DFT results

## B1 calcium selenide, electrons
r2SCAN+SOC results
Seebeck coefficient at room temperature and a carrier concentration of 1e+18 cm⁻³: -495 μV K⁻¹
Seebeck coefficient at room temperature and a carrier concentration of 1e+19 cm⁻³: -300 μV K⁻¹
Seebeck coefficient at room temperature and a carrier concentration of 1e+20 cm⁻³: -124 μV K⁻¹
Seebeck coefficient at room temperature and a carrier concentration of 1e+21 cm⁻³: -32 μV K⁻¹

## IrSiTe (P21/c), holes
r2SCAN+SOC results
remark: The undoped crystal's own electrons and holes change the coefficient by 10 μV/K or more up to 10¹⁸ per cm³ at 900 K, and the second set's often at heavier doping and lower temperature too. Those values hang on the gap, and on giving electrons and holes the same relaxation time. r2SCAN usually makes a gap too narrow. HSE06 gives these bands a gap of 1.51 eV
Seebeck coefficient at room temperature and a carrier concentration of 1e+18 cm⁻³: 519 μV K⁻¹
Seebeck coefficient at room temperature and a carrier concentration of 1e+19 cm⁻³: 327 μV K⁻¹
Seebeck coefficient at room temperature and a carrier concentration of 1e+20 cm⁻³: 175 μV K⁻¹
Seebeck coefficient at room temperature and a carrier concentration of 1e+21 cm⁻³: 70 μV K⁻¹

## LaBi3S6 (P21/m), electrons
r2SCAN+SOC results
remark: The undoped crystal's own electrons and holes change the coefficient by 10 μV/K or more up to 10¹⁸ per cm³ at 900 K, and the second set's often at heavier doping and lower temperature too. Those values hang on the gap, and on giving electrons and holes the same relaxation time. r2SCAN usually makes a gap too narrow. HSE06 gives these bands a gap of 1.32 eV
Seebeck coefficient at room temperature and a carrier concentration of 1e+18 cm⁻³: -502 μV K⁻¹
Seebeck coefficient at room temperature and a carrier concentration of 1e+19 cm⁻³: -310 μV K⁻¹
Seebeck coefficient at room temperature and a carrier concentration of 1e+20 cm⁻³: -143 μV K⁻¹

## Bi₃AsS₆ (#11), electrons
HSE06+SOC results
Seebeck coefficient at room temperature and a carrier concentration of 1e+18 cm⁻³: -438 μV K⁻¹
Seebeck coefficient at room temperature and a carrier concentration of 1e+19 cm⁻³: -245 μV K⁻¹
Seebeck coefficient at room temperature and a carrier concentration of 1e+20 cm⁻³: -89 μV K⁻¹

## Zn₄Cu₂Sr₉O₁₄ (#12), holes
r2SCAN+SOC results
remark: The holes are so heavy that they may hop rather than move in bands, which the calculation assumes
Seebeck coefficient at room temperature and a carrier concentration of 1e+18 cm⁻³: 697 μV K⁻¹
Seebeck coefficient at room temperature and a carrier concentration of 1e+19 cm⁻³: 499 μV K⁻¹
Seebeck coefficient at room temperature and a carrier concentration of 1e+20 cm⁻³: 301 μV K⁻¹
Seebeck coefficient at room temperature and a carrier concentration of 1e+21 cm⁻³: 109 μV K⁻¹

## AgYSrSe₂S (#63), electrons
r2SCAN+SOC results
Seebeck coefficient at room temperature and a carrier concentration of 1e+18 cm⁻³: -449 μV K⁻¹
Seebeck coefficient at room temperature and a carrier concentration of 1e+19 cm⁻³: -256 μV K⁻¹
Seebeck coefficient at room temperature and a carrier concentration of 1e+20 cm⁻³: -98 μV K⁻¹
Seebeck coefficient at room temperature and a carrier concentration of 1e+21 cm⁻³: -30 μV K⁻¹

## WIn₆O₁₂ (#148), electrons
HSE06+SOC results
Seebeck coefficient at room temperature and a carrier concentration of 1e+18 cm⁻³: -331 μV K⁻¹
Seebeck coefficient at room temperature and a carrier concentration of 1e+19 cm⁻³: -150 μV K⁻¹
Seebeck coefficient at room temperature and a carrier concentration of 1e+20 cm⁻³: -40 μV K⁻¹

## TiLi₂Cs₂O₄ (#2), electrons
r2SCAN+SOC results
Seebeck coefficient at room temperature and a carrier concentration of 1e+18 cm⁻³: -446 μV K⁻¹
Seebeck coefficient at room temperature and a carrier concentration of 1e+19 cm⁻³: -253 μV K⁻¹
Seebeck coefficient at room temperature and a carrier concentration of 1e+20 cm⁻³: -93 μV K⁻¹
Seebeck coefficient at room temperature and a carrier concentration of 1e+21 cm⁻³: -19 μV K⁻¹